Simulation summary

Sr$_{2}$ZnP$_{2}$ (space group Cmc2$_{1}$), for T = 300 K
functional: r2SCAN+rVV10
median speed (heat carriers along the best direction): 2.0 km/s
median lifetime (heat carriers along the best direction): 4.3 ps

HoBi$_{2}$O$_{4}$Cl (space group P4/mmm), for T = 600 K
functional: DFT (r2SCAN)
median speed (heat carriers along the worst direction): 1.2 km/s
median lifetime (heat carriers along the worst direction): 11 ps

graţianite (Bi$_{2}$MnS$_{4}$), for T = 300 K
functional: DFT (r2SCAN)
median speed (heat carriers along the best direction): 1.4 km/s
median lifetime (heat carriers along the best direction): 5.5 ps

Cu$_{2}$HfTe$_{2}$Se (space group C2/m), for T = 600 K
functional: DFT (r2SCAN)
median speed (heat carriers along the worst direction): 1.2 km/s
median lifetime (heat carriers along the worst direction): 20 ps

Zn$_{2}$MnPd$_{2}$O$_{8}$ (space group C2/m), for T = 600 K
functional: DFT (r2SCAN)
median speed (heat carriers along the worst direction): 2.5 km/s
median lifetime (heat carriers along the worst direction): 15 ps

La$_{2}$Te$_{4}$SeS (space group Amm2), for T = 600 K
functional: r2SCAN+rVV10
median speed (heat carriers along the worst direction): 1.5 km/s
median lifetime (heat carriers along the worst direction): 19 ps

CaLa2Se4 (space group P2/m), at 300 K
functional: r2SCAN+rVV10
median speed (heat carriers along the worst direction): 1.2 km/s
median lifetime (heat carriers along the worst direction): 14 ps

KMnAs (space group P4/nmm), for T = 300 K
functional: r2SCAN+rVV10
median speed (heat carriers along the worst direction): 0.99 km/s
median lifetime (heat carriers along the worst direction): 13 ps

VO2F (space group Cc), at 600 K
functional: DFT (r2SCAN)
median speed (heat carriers along the worst direction): 2.2 km/s
median lifetime (heat carriers along the worst direction): 0.65 ps

α-sodium monouranate, for T = 300 K
functional: DFT (r2SCAN)
median speed (heat carriers along the worst direction): 1.9 km/s
median lifetime (heat carriers along the worst direction): 8.0 ps

Sc$_{4}$BCl$_{6}$ (space group Pbam), for T = 600 K
functional: DFT (r2SCAN)
median speed (heat carriers along the worst direction): 1.6 km/s
median lifetime (heat carriers along the worst direction): 9.5 ps

LiCo$_{2}$O$_{4}$ (space group P2/m), for T = 600 K
functional: r2SCAN+U
median speed (heat carriers along the worst direction): 2.1 km/s
median lifetime (heat carriers along the worst direction): 3.0 ps

NiPtS$_{4}$ (space group P2/m), for T = 300 K
functional: r2SCAN+rVV10
median speed (heat carriers along the worst direction): 1.1 km/s
median lifetime (heat carriers along the worst direction): 67 ps

CuPdTeO6 (space group C2/c), at 300 K
functional: DFT (r2SCAN)
median speed (heat carriers along the best direction): 2.6 km/s
median lifetime (heat carriers along the best direction): 13 ps

PbSnS$_{3}$ (space group Pnma), for T = 300 K
functional: r2SCAN+rVV10
median speed (heat carriers along the worst direction): 1.2 km/s
median lifetime (heat carriers along the worst direction): 29 ps

BaGeTeO$_{6}$ (space group P312), for T = 300 K
functional: DFT (r2SCAN)
median speed (heat carriers along the worst direction): 1.9 km/s
median lifetime (heat carriers along the worst direction): 15 ps

CaLuO(BO$_{3}$) (space group Pnma), for T = 300 K
functional: DFT (r2SCAN)
median speed (heat carriers along the worst direction): 2.1 km/s
median lifetime (heat carriers along the worst direction): 7.3 ps

SrLa$_{2}$Ta$_{2}$N$_{6}$ (space group I4/mmm), for T = 600 K
functional: DFT (r2SCAN)
median speed (heat carriers along the best direction): 2.5 km/s
median lifetime (heat carriers along the best direction): 2.1 ps

triclinic CuWO4 (space group P-1), at 600 K
functional: DFT (r2SCAN)
median speed (heat carriers along the worst direction): 1.2 km/s
median lifetime (heat carriers along the worst direction): 5.0 ps

SiSe2 (space group P21/c), at 300 K
functional: r2SCAN+rVV10
median speed (heat carriers along the worst direction): 1.0 km/s
median lifetime (heat carriers along the worst direction): 19 ps

YSc3S6 (space group P21/m), at 600 K
functional: DFT (r2SCAN)
median speed (heat carriers along the best direction): 2.2 km/s
median lifetime (heat carriers along the best direction): 1.8 ps

CaBiO$_{2}$Cl (space group P2$_{1}$/m), for T = 600 K
functional: DFT (r2SCAN)
median speed (heat carriers along the worst direction): 1.4 km/s
median lifetime (heat carriers along the worst direction): 12 ps